Calculated properties

Ag2BiGaS4 (space group I-42m); DFT-PBEsol (remark: doubtful: the cell is unstable against strain in DFT); elastic constant C11: 75.08 GPa; elastic constant C12: 68.90 GPa; elastic constant C13: 54.58 GPa; elastic constant C33: 64.91 GPa; elastic constant C44: 11.49 GPa
CuGaSeS (space group I212121), F_S center, growth conditions most conducive to defect formation; r2SCAN with HSE06 band edges; defect formation energy ΔHD,q (q = +1, EF = EV): 0.66 eV; defect formation energy ΔHD,q (q = 0, EF = EV): 2.19 eV; defect formation energy ΔHD,q (q = -1, EF = EV): 3.07 eV
ZnSe (zinc selenide) (space group R3m); DFT-r2SCAN (remark: signs depend on the cell's orientation); frequency-doubling coefficient d33: 25.3 pm/V; frequency-doubling coefficient d31: -10.9 pm/V; frequency-doubling coefficient d22: 6.14 pm/V
LaInS3 (space group Pnma), S_i center; DFT-HSE06; (0/2+) transition level above the valence band: 0.59 eV; (0/2+) transition level below the conduction band: 1.20 eV
ordered Ba0.25Ca0.75Mg (space group P4/mmm); DFT-r2SCAN; absorption cross section per unit volume of a small sphere in water from 400 to 700 nm: 32 μm²/μm³; absorption cross section per unit volume of a small sphere in water from 700 to 1350 nm: 8.8 μm²/μm³
NdPd2O4 (space group I41/a); DFT-r2SCAN; second-order elastic constant C11: 191 GPa; second-order elastic constant C12: 130 GPa; second-order elastic constant C13: 130 GPa; second-order elastic constant C33: 348 GPa; second-order elastic constant C44: 57.9 GPa; second-order elastic constant C66: 62.4 GPa
Ca10Bi3Sb3 (space group P-62m); r2SCAN+rVV10; bulk elastic modulus: 39 GPa
WRu7 (space group P-6m2), at T = 600 K; DFT-r2SCAN (remark: metallic, and in good metals electrons carry most of the heat; by r2SCAN, their part is 51 W/(m K) at 300 K; the lattice part leaves out scattering by electrons, so may be too high); lattice thermal conductivity (κl) along [100]: 8.7 W/m-K; κ_lat (b axis): 8.7 W/m-K; κ_lat (c axis): 11 W/m-K
Sc2PdAg (space group P4/mmm); BEEF-vdW; E_form: -0.54 eV/atom
Co2FeRhSe6 (space group R3); DFT-r2SCAN; worst-axis ρ0λ: 60.2 ×10⁻¹⁶ Ω m²; transport spin polarization: -33 %
cubic double perovskite strontium aluminum niobate, electrons in the conduction band; r2SCAN + SOC; S (600 K, doping 1e+18 cm⁻³): -743 uV/K; S (600 K, doping 1e+19 cm⁻³): -545 uV/K; S (600 K, doping 1e+20 cm⁻³): -350 uV/K; S (600 K, doping 1e+21 cm⁻³): -172 uV/K
Mn2CrTi3(PO4)6 (space group R3); r2SCAN+U; me*: 33.00 m_0
SrY2O4 (strontium yttrium oxide) (space group Cmcm), N_O center, Wyckoff position 4a (0, 0, 0); r2SCAN with HSE06 band edges; zero-phonon line (ZPL) for electron capture at q = 0: 2.60 eV
Sc3Ag3MnSe8 (space group R-3m); PBEsol+DMFT; maximum long-time d-shell magnetic moment in the paramagnetic phase: 3.477 Bohr magnetons; largest instantaneous d-shell magnetic moment: 3.664 Bohr magnetons
La3YSb2 (space group Ibam); r2SCAN+rVV10; Fermi-level density of states: 0.58 per eV per atom
InAl2P3 (space group P3m1), +1% (0001) biaxial strain; DFT-PBEsol; E_strained − E_unstrained: 2.195 meV per atom; mean in-plane stress (negative in compression): 1.629 GPa